Calculated properties

- HfZrIn (P4/nmm, #129), -3.6% biaxial strain in the (110) plane: HSE06 (remark: without LO-TO splitting) highest optical phonon frequency at Γ 218 cm-1
- KLi6BiO6 (R-3m, #166): r2SCAN isochoric specific heat capacity (298 K) 0.671 J g⁻¹ K⁻¹
- Mn2Sn3Si4 (I4/mmm): r2SCAN bulk modulus 75 GPa
- Al2Si2O7 (C2/c, #15), Mg_Al: r2SCAN with HSE06 band edges (remark: further charges may be stable) zero-phonon line for electron capture in charge state 0 4.89 eV, E_rel (e⁻ capture at q = 0) 1.40 eV, mean phonon energy Eph for capture of an electron by the 0 charge state 87 meV, lower-bound estimate of the Huang–Rhys parameter S for electron trapping in charge state 0 16.1, classical barrier for nonradiative electron capture in the 0 charge state 2.17 eV, emission peak energy for radiative electron capture in charge state 0 3.49 eV
- cubic ZrAl3, at 3 GPa: LDA calculated electronic band gap 0.0 eV; vs experimental value: ZrAl3 (tetragonal, I4/mmm) at ambient pressure: band gap 0 eV (a metal, no gap)
- Pr3Au5In (Pmn21, #31): r2SCAN (remark: 4f moments left out) magnetization M 0.0 μ_B/atom
- Y4OsBr4 (C2/c, #15): r2SCAN+rVV10 elastic stiffness C46 -1.4 GPa
- (103) CaAu2Ge2 surface (I4/mmm, #139), top layer Au, then Ge: r2SCAN directionally averaged tensile surface stress 1.1 N/m
- glassy Hf0.71Al0.22Ti0.07O1.89: r2SCAN+rVV10 (remark: a learned potential made the glass; this method failed its lab check; its conductivities tend to be low) AF thermal conductivity at 300 K 0.852 W m-1 K-1, α(300 K) 0.336 mm²/s
- CaIrO3-type MgGeO3, at 300 K: r2SCAN phonon thermal conductivity in the a direction inside one 100 nm grain 7.0 W m-1 K-1, b-axis κph within one 100 nm crystallite 2.4 W m-1 K-1, single-grain lattice thermal conductivity κl (c axis, 100 nm grain) 5.1 W m-1 K-1
- Mg4Pd (I41/a, #88): r2SCAN R(450 nm) 83 %, R(550 nm) 86 %, R(633 nm) 86 %, R(650 nm) 86 %
- pyrochlore Sc2Si2O7 (Fd-3m, #227), +6.75% shear strain between [001] and [110]: PET-OMat-S (machine-learned potential) strain energy 16.72 meV/atom, shear stress τ 8.469 GPa